Rb2UBr6 (Fm-3m) by HSE06 -> cell volume per atom 38.6 Å^3/atom